Calculated properties

Crystal & Symmetry & System & experiment & Theory & Remark & Calculated energy band gap [eV] \\
\hline
cubic Sr$_{3}$YBi$_{3}$ & P2$_{1}$3, No. 198 & - & - & hybrid DFT (HSE06) & - & 1.08 \\
Rb2NiPd2O6 & C2/m & - & - & hybrid DFT (HSE06) & - & 2.75 \\
Ba3LaO4 & C2/m & -4.5% biaxial strain in the (001) plane, other dimensions held & - & hybrid DFT (HSE06) & - & 0.00 \\
orthorhombic RbH$_{2}$I & Pmmn, No. 59 & using the CsH$_{2}$I cell parameters & - & hybrid DFT (HSE06) & - & 5.24 \\
monoclinic POFCl$_{2}$ & P2$_{1}$/c, No. 14 & P = 6 GPa & - & r2SCAN+D4 & - & 6.03 \\
orthorhombic TlCuZrTe$_{2}$S & Cmcm, No. 63 & - & - & hybrid DFT (HSE06) & - & 0.31 \\
cubic TiTcCoGe & F-43m, No. 216 & - & - & hybrid DFT (HSE06) & - & 0.89 \\
tetragonal Zr$_{4}$Ag$_{3}$Au & P4mm, No. 99 & - & - & DFT (r2SCAN) & - & 0.00 \\
orthorhombic potassium trichlorocadmate & Pnma, No. 62 & - & - & r2SCAN+rVV10 & - & 4.28 \\
orthorhombic SiSe2 & Ibam & - & SiSe2 (phase not stated): band gap 2.4 eV & rVV10 & - & 1.26 \\
HfZrI4Cl2 & Pm & 2 + 2 superlattice & - & vdW-DF & doubtful: the gap is so narrow that the bands may be crossed or inverted & 0.05 \\
triclinic AcAg$_{2}$HgF$_{8}$ & P-1, No. 2 & - & - & hybrid DFT (HSE06) & - & 0.05 \\
tetragonal Sr$_{2}$Be$_{3}$Sc$_{2}$B$_{2}$O$_{11}$ & I-4m2, No. 119 & - & - & DD-r2SCANH with spin-orbit coupling & - & 7.26 \\
tetragonal Li$_{2}$CePrO$_{2}$Se$_{2}$ & P4mm, No. 99 & - & - & hybrid DFT (HSE06) & 4f levels left out & 2.77 \\
C15 ZrCo$_{2}$ & - & - & - & HISS & - & 0.00 \\
triclinic C$_{20}$H$_{24}$Cd$_{2}$Cl$_{4}$N$_{2}$O$_{4}$ & P-1, No. 2 & - & - & hybrid DFT (HSE06) & - & 2.89 \\